CeSiO4 (I41/amd), Y on Ce's site by r²SCAN with HSE06 band edges (remark: further charges may be stable) => zero phonon line (electron capture at charge 0) 2.68 eV, relaxation energy (electron capture at charge 0) 0.72 eV, mean phonon energy (electron capture at charge 0) 64 meV, lower bound on the Huang Rhys factor (electron capture at charge 0) 11.3, classical barrier to nonradiative capture (electron capture at charge 0) 1.35 eV, emission peak if radiative (electron capture at charge 0) 1.97 eV
Sn(SO₃)₂ (P2₁/c), O vacancy defect (VO), Wyckoff position 4e at (0.27, 0.16, 0.21) by r²SCAN with HSE06 band edges => zero phonon line (electron capture at charge +1) 2.59 eV, relaxation energy (electron capture at charge +1) 1.32 eV, mean phonon energy (electron capture at charge +1) 62 meV, classical barrier to nonradiative capture (electron capture at charge +1) 0.30 eV, emission peak if radiative (electron capture at charge +1) 1.26 eV, emission width at 300 K (electron capture at charge +1) 0.74 eV
alpha-quartz GeO2 (P3121), F on O's site by r²SCAN with HSE06 band edges => zero phonon line (hole capture at charge -1) 3.64 eV, relaxation energy (hole capture at charge -1) 2.17 eV, mean phonon energy (hole capture at charge -1) 30 meV, lower bound on the Huang Rhys factor (hole capture at charge -1) 72.0, classical barrier to nonradiative capture (hole capture at charge -1) 0.25 eV, emission peak if radiative (hole capture at charge -1) 1.48 eV
LaPS₄ (I4₁/acd), S-site Cl (ClS), Wyckoff position 32g (0.1, 0.11, 0.0) by r²SCAN+rVV10 with HSE06 band edges => zero phonon line (hole capture at charge 0) 1.95 eV, relaxation energy (hole capture at charge 0) 1.17 eV, mean phonon energy (hole capture at charge 0) 22 meV, lower bound on the Huang Rhys factor (hole capture at charge 0) 53.6, classical barrier to nonradiative capture (hole capture at charge 0) 0.13 eV, emission peak if radiative (hole capture at charge 0) 0.78 eV
K2NiF4-type Sr₂HfO₄, Hf-site Al (AlHf) by r²SCAN with HSE06 band edges (remark: further charges may be stable; The perfect crystal gains by a distortion that a defect or a carrier set off in another calculation, so it is probably unstable at 0 K, and these numbers are for the undistorted form) => zero phonon line (electron capture at charge 0) 4.10 eV, relaxation energy (electron capture at charge 0) 1.45 eV, mean phonon energy (electron capture at charge 0) 52 meV, lower bound on the Huang Rhys factor (electron capture at charge 0) 27.9, classical barrier to nonradiative capture (electron capture at charge 0) 1.22 eV, emission peak if radiative (electron capture at charge 0) 2.66 eV
C₁₄H₁₁LiO₄ (P1̄), O-site N (NO), Wyckoff site 2i, x = 0.47, y = 0.93, z = 0.12 by r²SCAN+rVV10 with HSE06 band edges => zero phonon line (electron capture at charge 0) 2.27 eV, classical barrier to nonradiative capture (electron capture at charge 0) 0.02 eV
Sr₂Bi₂O₇ (Imma), Bi-site Cr (CrBi), 4b site (0, 0, 0.5) by r²SCAN with HSE06 band edges (remark: further charges may be stable) => zero phonon line (hole capture at charge 0) 1.32 eV, relaxation energy (hole capture at charge 0) 0.58 eV, mean phonon energy (hole capture at charge 0) 60 meV, classical barrier to nonradiative capture (hole capture at charge 0) 0.23 eV, emission peak if radiative (hole capture at charge 0) 0.74 eV, emission width at 300 K (hole capture at charge 0) 0.48 eV
RhPSe (P213), Rh vacancy by r²SCAN with HSE06 band edges (remark: further charges may be stable) => zero phonon line (hole capture at charge -1) 0.98 eV, relaxation energy (hole capture at charge -1) 0.13 eV, mean phonon energy (hole capture at charge -1) 30 meV, lower bound on the Huang Rhys factor (hole capture at charge -1) 4.2, classical barrier to nonradiative capture (hole capture at charge -1) 1.40 eV, emission peak if radiative (hole capture at charge -1) 0.85 eV
LiTaO2 (P63/mmc), Ta vacancy by r²SCAN with HSE06 band edges => zero phonon line (electron capture at charge -1) 1.58 eV, relaxation energy (electron capture at charge -1) 0.39 eV, mean phonon energy (electron capture at charge -1) 69 meV, lower bound on the Huang Rhys factor (electron capture at charge -1) 5.7, classical barrier to nonradiative capture (electron capture at charge -1) 0.89 eV, emission peak if radiative (electron capture at charge -1) 1.18 eV
BaCu2GeSe4 (P3_121), neodymium atom occupying a copper lattice site by r²SCAN+rVV10 with HSE06 band edges (remark: further charges may be stable) => zero phonon line (hole capture at charge 0) 0.85 eV, relaxation energy (hole capture at charge 0) 0.27 eV, mean phonon energy (hole capture at charge 0) 15 meV, lower bound on the Huang Rhys factor (hole capture at charge 0) 18.4, classical barrier to nonradiative capture (hole capture at charge 0) 0.31 eV, emission peak if radiative (hole capture at charge 0) 0.58 eV
α-PbO2-type MgF₂, H interstitial defect (Hᵢ) by r²SCAN with HSE06 band edges => zero phonon line (hole capture at charge -1) 6.90 eV, relaxation energy (hole capture at charge -1) 3.21 eV, mean phonon energy (hole capture at charge -1) 46 meV, lower bound on the Huang Rhys factor (hole capture at charge -1) 70.3, classical barrier to nonradiative capture (hole capture at charge -1) 1.06 eV, emission peak if radiative (hole capture at charge -1) 3.69 eV
8H-SiC, C vacancy defect (VC), 2b site (1/3, 2/3, 0.22) by r²SCAN with HSE06 band edges => zero phonon line (hole capture at charge +1) 1.67 eV, relaxation energy (hole capture at charge +1) 0.55 eV, mean phonon energy (hole capture at charge +1) 67 meV, lower bound on the Huang Rhys factor (hole capture at charge +1) 8.2, classical barrier to nonradiative capture (hole capture at charge +1) 0.57 eV, emission peak if radiative (hole capture at charge +1) 1.12 eV
AgMgVO4 (Pnma), Mo on V's site by r²SCAN with HSE06 band edges (remark: further charges may be stable) => zero phonon line (hole capture at charge 0) 2.96 eV, relaxation energy (hole capture at charge 0) 0.80 eV, mean phonon energy (hole capture at charge 0) 74 meV, lower bound on the Huang Rhys factor (hole capture at charge 0) 10.8, classical barrier to nonradiative capture (hole capture at charge 0) 1.46 eV, emission peak if radiative (hole capture at charge 0) 2.16 eV
β-K₂CO₃, native K interstitial (Kᵢ) by r²SCAN with HSE06 band edges (remark: further charges may be stable) => zero phonon line (hole capture at charge 0) 4.83 eV, relaxation energy (hole capture at charge 0) 1.88 eV, mean phonon energy (hole capture at charge 0) 99 meV, emission peak if radiative (hole capture at charge 0) 2.95 eV, emission width at 300 K (hole capture at charge 0) 1.04 eV
orthorhombic perovskite SrHfO₃ (Pnma), Sr-site Ce (CeSr) by DFT-HSE06 (remark: further charges may be stable) => zero phonon line (electron capture at charge +2) 4.08 eV, relaxation energy (electron capture at charge +2) 1.23 eV, mean phonon energy (electron capture at charge +2) 61 meV, lower bound on the Huang Rhys factor (electron capture at charge +2) 20.1, classical barrier to nonradiative capture (electron capture at charge +2) 1.65 eV, emission peak if radiative (electron capture at charge +2) 2.85 eV
γ-LiBO₂, Li-site Mn (MnLi) by r²SCAN with HSE06 band edges (remark: further charges may be stable) => zero phonon line (hole capture at charge 0) 6.81 eV, relaxation energy (hole capture at charge 0) 1.07 eV, mean phonon energy (hole capture at charge 0) 106 meV, lower bound on the Huang Rhys factor (hole capture at charge 0) 10.1, classical barrier to nonradiative capture (hole capture at charge 0) 7.67 eV, emission peak if radiative (hole capture at charge 0) 5.73 eV
ordered Ge₀.₇₅Si₀.₂₅O₂ (P3₂21), Si-site Al (AlSi) by r²SCAN with HSE06 band edges (remark: further charges may be stable) => zero phonon line (electron capture at charge 0) 3.61 eV, relaxation energy (electron capture at charge 0) 1.21 eV, mean phonon energy (electron capture at charge 0) 70 meV, lower bound on the Huang Rhys factor (electron capture at charge 0) 17.4, classical barrier to nonradiative capture (electron capture at charge 0) 1.19 eV, emission peak if radiative (electron capture at charge 0) 2.40 eV
ordered CdTe₀.₇₅S₀.₂₅ (Pmm2), S-site F (FS) by r²SCAN+rVV10 with HSE06 band edges => zero phonon line (hole capture at charge -1) 0.83 eV, relaxation energy (hole capture at charge -1) 0.38 eV, mean phonon energy (hole capture at charge -1) 17 meV, lower bound on the Huang Rhys factor (hole capture at charge -1) 22.6, classical barrier to nonradiative capture (hole capture at charge -1) 0.13 eV, emission peak if radiative (hole capture at charge -1) 0.45 eV
orthorhombic YF₃ (Pnma), Li interstitial defect (Liᵢ) by DFT-HSE06 (remark: further charges may be stable) => zero phonon line (hole capture at charge 0) 9.17 eV, relaxation energy (hole capture at charge 0) 1.56 eV, mean phonon energy (hole capture at charge 0) 46 meV, lower bound on the Huang Rhys factor (hole capture at charge 0) 33.5, classical barrier to nonradiative capture (hole capture at charge 0) 9.30 eV, emission peak if radiative (hole capture at charge 0) 7.62 eV
Sr2DyNbO6 (P21/c), N on O's site, site 4e at 0.35 0.23 0.05 by r²SCAN with HSE06 band edges => zero phonon line (electron capture at charge 0) 2.88 eV, relaxation energy (electron capture at charge 0) 1.34 eV, mean phonon energy (electron capture at charge 0) 51 meV, lower bound on the Huang Rhys factor (electron capture at charge 0) 26.5, classical barrier to nonradiative capture (electron capture at charge 0) 0.44 eV, emission peak if radiative (electron capture at charge 0) 1.53 eV
LiBeN (P2₁/c), Li-site Gd (GdLi) by r²SCAN with HSE06 band edges (remark: further charges may be stable) => zero phonon line (hole capture at charge +1) 2.83 eV
CuBO2 (I-42d), interstitial H by r²SCAN with HSE06 band edges => zero phonon line (hole capture at charge 0) 1.46 eV, relaxation energy (hole capture at charge 0) 0.42 eV, emission peak if radiative (hole capture at charge 0) 1.03 eV, emission width at 300 K (hole capture at charge 0) 0.38 eV
rutile TiO2 (P42/mnm), N on O's site by r²SCAN with HSE06 band edges (remark: further charges may be stable) => zero phonon line (electron capture at charge 0) 2.14 eV, relaxation energy (electron capture at charge 0) 1.05 eV, mean phonon energy (electron capture at charge 0) 60 meV, lower bound on the Huang Rhys factor (electron capture at charge 0) 17.4, classical barrier to nonradiative capture (electron capture at charge 0) 0.28 eV, emission peak if radiative (electron capture at charge 0) 1.09 eV
CdGeN₂ (I4̄2d), native N interstitial (Nᵢ) by r²SCAN with HSE06 band edges (remark: further charges may be stable) => zero phonon line (hole capture at charge +1) 1.02 eV, relaxation energy (hole capture at charge +1) 0.57 eV, mean phonon energy (hole capture at charge +1) 110 meV, lower bound on the Huang Rhys factor (hole capture at charge +1) 5.2